Computed values

HfPd8 [I4/mmm, #139]; r2SCAN; magnetic moment: 0.00 μB per atom
Pm-3m ScAl3(110) on I-42d CuGaS2(101); r2SCAN+rVV10 (remark: this method failed a lab check: work of separation); work of separation (WoS): 1.71 J/m2
non-crystalline 97.4ZrO2-2.6La2O3 (mol%); r2SCAN with HSE06's shift (remark: a learned potential made the glass); calculated E_g (Tauc): 5.016 eV; refractive index at a wavelength of 633 nm: 2.202
interface between MgY and Si (111); r2SCAN with HSE06 band edges (remark: this method failed its lab check); p-type Schottky barrier height: 0.83 eV
chalcopyrite CdGeP2, under uniaxial strain of -1.5% in the [001] direction, other dimensions fixed; PET-OMat-S (machine-learned potential) (remark: without LO-TO splitting); ω_max(Γ): 373 cm⁻¹
Er2Ti2O5S2 [I4/mmm, #139]; r2SCAN shifted to the HSE06 gap; n_⊥c (λ = 589 nm): 2.49; refractive index n_c at 589 nm: 2.56
Sc2Cr2O7 [C2/m]; r2SCAN+U; shear modulus: 56 GPa; tensile modulus: 150 GPa
Fe2NiPd9 [P4/mmm, #123]; r2SCAN; ρ × λ (worst axis): 13.6 ×10⁻¹⁶ Ω m²; degree of transport spin polarisation: 58 %
CaC [Cmcm]; r2SCAN; mass density: 1.92 g/cc; signed distance to the hull of all other phases (positive above): 42 meV per atom; cohesive energy E_c: 5.04 eV atom⁻¹; density of states at the Fermi energy: 0.22 per eV per atom
2H-PbI2; r2SCAN+rVV10; ΔE_f: -0.73 eV atom⁻¹; vs measured: formation enthalpy -175 kJ/mol (CdI2 type)
NaSr3Si4 [Pmm2, #25]; r2SCAN, for the best-conducting or the mean polarisation; lowest plasmon energy (best-conducting or mean polarization): 0.80 eV
monolayer phosphorene in contact with Bi (0001); r2SCAN+rVV10; W_ad (unrelaxed): 0.355 J/m2; equilibrium interlayer distance d_eq: 3.243 angstrom; WF of the contact: 4.134 eV; VL shift on addition of the two-dimensional layer: 0.369 eV
Mg3CdTe4 [P-4m2, #115], 300 K; r2SCAN+rVV10; a-axis phonon thermal conductivity κ_ph: 6.6 W/mK; lattice thermal conductivity along [010]: 6.6 W/mK; lattice thermal conductivity along the c axis: 4.8 W/mK
Pu2Rh2In [P4/mbm, #127]; PBEsol; mean density of states in a window of roughly ±0.2 eV centred on E_F: 2.713 states/eV per atom; spin polarization near the Fermi level: 82.66 %; maximum site-projected spin moment: 4.570 Bohr magnetons
PbSb2Te4 [R-3m, #166]; r2SCAN+rVV10; pressure derivative of the band gap: -136 meV/GPa; calculated derivative of the band gap with respect to ln V: 4.28 eV; calculated direct-gap volume deformation potential a_V: 4.28 eV; bulk modulus −V(∂P/∂V): 31.6 GPa
MgZrIrTl [F-43m]; TM; ΔE_f: -0.28 eV atom⁻¹
C8H13NO3S [P21, #4]; r2SCAN + spin-orbit coupling; bandgap (r2SCAN, SOC included): 5.47 eV
C10H12Br10S8 [P-1, #2], (121)-oriented surface, H-terminated, with H and C3H2S4Br4 beneath; r2SCAN+rVV10; Δz of surface H (positive away from the slab center): 0.14 angstrom
BiS [Cm, #8]; r2SCAN+rVV10; ΔE_f: -0.26 eV atom⁻¹
InGa7O12 [P-1], Mg on Ga's site, site 2i at 0.28 0.04 0.04; r2SCAN with HSE06 band edges (remark: further charges may be stable); free-to-bound emission linewidth at 300 K (electron capture in charge state 0): 0.67 eV
Sr2ZnSbP [Cmc21]; r2SCAN+rVV10 and r2SCAN (remark: signs depend on the cell's orientation); piezoelectric charge coefficient d15: -0.7 pC/N; piezoelectric charge coefficient d24: -6.5 pC/N; piezoelectric charge coefficient d31: 1.8 pC/N; piezoelectric charge coefficient d32: -3.8 pC/N; piezoelectric charge coefficient d33: 0.8 pC/N
NbW3 [Immm, #71]; LDA; softest optical mode frequency at q = 0 (negative if unstable): 152.7 cm⁻¹
MnCo3 [Fm-3m]; r2SCAN; unscreened plasma frequency: 6.16 eV; root-mean-square Fermi velocity: 4.98 ×10⁵ m/s; product of electrical resistivity ρ and carrier mean free path λ: 8.37 ×10⁻¹⁶ Ω m²; degree of transport spin polarisation: 67 %
Rh3As2 [P21/m, #11]; r2SCAN; mean net atomic charge of Rh from Bader analysis: -0.12 e; mean net atomic charge of As from Bader analysis: 0.19 e
LiLuPtSn [F-43m]; r2SCAN+rVV10; calculated band gap E_g: 0.88 eV
RhInBi [F-43m, #216]; r2SCAN; partial DOS of Rh 4d states at E_F per eV and Rh atom: 0.37; partial DOS of In 5s states at E_F per eV and In atom: 0.042; partial DOS of In 5p states at E_F per eV and In atom: 0.28; partial DOS of Bi 6s states at E_F per eV and Bi atom: 0.039; partial DOS of Bi 6p states at E_F per eV and Bi atom: 0.44
Sc2ZrGa9 [P4/mmm]; r2SCAN; mean Sc Bader volume: 11.2 Å^3; mean Zr Bader volume: 15.0 Å^3; mean Ga Bader volume: 18.4 Å^3
PdSiSb [P21/c, #14]; r2SCAN; unscreened plasma frequency: 1.52 eV; root-mean-square Fermi velocity: 5.09 ×10⁵ m/s; product of electrical resistivity ρ and carrier mean free path λ: 116 ×10⁻¹⁶ Ω m²; lowest plasma frequency ω_p: 1.45 eV; ω_p,max: 1.62 eV; resistivity × MFP along the best axis: 98.5 ×10⁻¹⁶ Ω m²
BaRhAg2In4 [R-3m], (11-20) surface, 4.6 Å film; r2SCAN; mean distance to the closest neighbouring atom: 2.846 angstrom; film thickness measured between the outermost atomic centers: 2.706 angstrom; shortest interatomic distance: 2.657 angstrom
K2NiTiS4 [C2/c]; r2SCAN+rVV10; hole effective mass at 7° from the normal to the bc plane: 4.9 m0; hole effective mass m_h* at 7° from [001]: 12 m0
LaAu2GaSn [P4/nmm], (001) surface, ending in half a plane of Au over Sn; r2SCAN; directionally averaged tensile surface stress: 0.8 N/m
Mg2Pt3CuSi4 [P-4m2]; r2SCAN; calculated band gap E_g: 0.00 eV